Simulation summary

[r2SCAN + SOC] monoclinic LaInGeS₄ in No. 4, electron carriers: highest power factor over relaxation time (300 K) = 10 ×10¹⁰ W/(m K² s), highest power factor over relaxation time (600 K) = 18 ×10¹⁰ W/(m K² s), highest power factor over relaxation time (900 K) = 22 ×10¹⁰ W/(m K² s)